Task: estimate the r2SCAN meta-GGA result for a defect pair of nitrogen-site arsenic and a fluorine interstitial defect in wurtzite GaN (remark: the host may rearrange around As_N–F_i(+1); As_N–F_i can rearrange into a lower defect; the host may rearrange around As_N–F_i(+3)).
Answer: (1+/3+) CTL above the VBM 0.15 eV

Task: estimate the r2SCAN meta-GGA result for iridium-site platinum in IrAg₂Zn₅ in C2/m (1 in every 4 substituted).
Answer: cell parameter a 5.611 Å, unit-cell edge length b 5.620 Å, lattice parameter c 7.920 Å, average distance from the dopant site to its 12 nearest neighbors 2.723 Å and volume change per atom 0.330 %

Q: What does r2SCAN meta-GGA give for tetragonal Er₂Ge₂O₇?
A: The O 2p orbital occupancy per atom is 5.0 and the occupied O 2p band center relative to the valence band maximum is -1.80 eV.

Task: estimate the r2SCAN meta-GGA result for Sc₄TiN₅ in I4/mmm.
Answer: optical absorption per unit volume of a small spherical particle in water between 400 and 700 nm 8.0 μm²/μm³ and optical absorption per unit volume of a small spherical particle in water between 700 and 1350 nm 17 μm²/μm³